SmAlO3 (samarium orthoaluminate) (Pnma) | r²SCAN0 (remark: of the electrons alone, at long wavelengths) | refractive index: 1.94 | Δn: 0.0322
MgGa2S4 (magnesium thiogallate) (C2/c) | DFT-PBEsol (remark: of the electrons alone, at long wavelengths) | refractive index: 2.42 | Δn: 0.0746
Ag2NiMnO4 (P2/c) | HSE06, on the structure from r²SCAN+U, of the electrons alone, at long wavelengths | refractive index: 2.630 | Δn: 0.158
Bi2ZnB2O7 (bismuth zinc oxyborate) (Pba2) | r²SCAN+D3 (remark: of the electrons alone, at long wavelengths) | refractive index: 2.07 | Δn: 0.0678